{"compound": "Sn2NiMn5N2", "space_group": "I4/mmm, No. 139", "method": "HSE06", "remark": "doubtful", "computed energy band gap [eV]": 0.00}
{"compound": "CaTl2GeSe4", "space_group": "I-42m", "system": "on the lattice of CaTl2SiSe4", "method": "r²SCAN+rVV10", "computed energy band gap [eV]": 0.99}